Compound, Symmetry, Case, Theory, Remark, Result
Ca2Zr3O8, C2/m, Li on Ca's site, r2SCAN with HSE06 band edges, further charges may be stable, unpaired-spin count for q = 0 1; unpaired-spin count for q = -1 0.00
ErNaO2, C2/c, O_{i} center, r2SCAN with HSE06 band edges, -, unpaired-spin count for q = +1 1; unpaired-spin count for q = 0 0.00; unpaired-spin count for q = -1 1; unpaired-spin count for q = -2 0.00